Simulation summary

compound  symmetry  method  result
TiNbAs  Pnma  r²SCAN  unscreened plasma energy of free electrons 3.10 eV; least unscreened plasma energy over polarisations 2.75 eV; lowest plasmon 20.28 eV; sunlight absorbed by an opaque piece 43 %; daylight through a 10 nm film 20 %; width of hyperbolic range 0.00 eV
Ti8C3N  P63mc  r²SCAN  unscreened plasma energy of free electrons 1.76 eV; least unscreened plasma energy over polarisations 1.58 eV; lowest plasmon 17.14 eV; plasmonic quality −ε1/ε2 at 633 nm 0.07; sunlight absorbed by an opaque piece 47 %; daylight through a 10 nm film 33 %
Ca-Mg-Ag compound CaMg₃Ag₂  #191  r²SCAN  unscreened plasma energy of free electrons 6.01 eV; least unscreened plasma energy over polarisations 5.28 eV; lowest plasmon 8.94 eV; plasmonic quality −ε1/ε2 at 633 nm 1.5; sunlight absorbed by an opaque piece 20 %; daylight through a 10 nm film 39 %
rhodium tin germanide (Rh₅SnGe)  #123  r²SCAN  unscreened plasma energy of free electrons 4.50 eV; least unscreened plasma energy over polarisations 4.44 eV; lowest plasmon 17.96 eV; plasmonic quality −ε1/ε2 at 633 nm 0.28; sunlight absorbed by an opaque piece 34 %; daylight through a 10 nm film 19 %
Ti6Ir5Cu  Immm  r²SCAN  unscreened plasma energy of free electrons 4.28 eV; least unscreened plasma energy over polarisations 3.57 eV; lowest plasmon 13.51 eV; sunlight absorbed by an opaque piece 43 %; daylight through a 10 nm film 22 %; width of hyperbolic range 0.00 eV
Zr8C3As2N3  P-3m1  r²SCAN  unscreened plasma energy of free electrons 2.93 eV; least unscreened plasma energy over polarisations 1.54 eV; lowest plasmon 20.08 eV; plasmonic quality −ε1/ε2 at 633 nm 0.42; sunlight absorbed by an opaque piece 42 %; daylight through a 10 nm film 36 %
scandium zirconium boride (ScZr₂B₆)  #191  r²SCAN  unscreened plasma energy of free electrons 5.16 eV; least unscreened plasma energy over polarisations 4.88 eV; lowest plasmon 20.49 eV; sunlight absorbed by an opaque piece 50 %; daylight through a 10 nm film 25 %; width of hyperbolic range 0.00 eV
rock-salt ZnSe  -  r²SCAN  unscreened plasma energy of free electrons 2.37 eV; lowest plasmon 0.71 eV; interband onset 2.31 eV; width of clear window above plasmon 1.60 eV; sunlight absorbed by an opaque piece 70 %; daylight through a 10 nm film 60 %
Ba-La-Sn compound BaLaSn  #139  r²SCAN  unscreened plasma energy of free electrons 2.01 eV; least unscreened plasma energy over polarisations 0.41 eV; lowest plasmon 9.88 eV; sunlight absorbed by an opaque piece 55 %; daylight through a 10 nm film 34 %; width of hyperbolic range 0.00 eV
Ba-Mg compound BaMg₃  #63  r²SCAN  unscreened plasma energy of free electrons 3.32 eV; least unscreened plasma energy over polarisations 3.05 eV; lowest plasmon 9.04 eV; plasmonic quality −ε1/ε2 at 633 nm 0.82; sunlight absorbed by an opaque piece 30 %; daylight through a 10 nm film 28 %
ZrBi  P4/nmm  r2SCAN+rVV10  unscreened plasma energy of free electrons 4.48 eV; least unscreened plasma energy over polarisations 2.54 eV; lowest plasmon 16.49 eV; sunlight absorbed by an opaque piece 47 %; daylight through a 10 nm film 20 %; width of hyperbolic range 0.06 eV
Zr6CoCu  I4/mmm  r²SCAN  unscreened plasma energy of free electrons 3.60 eV; least unscreened plasma energy over polarisations 2.98 eV; lowest plasmon 16.39 eV; plasmonic quality −ε1/ε2 at 633 nm 0.31; sunlight absorbed by an opaque piece 36 %; daylight through a 10 nm film 23 %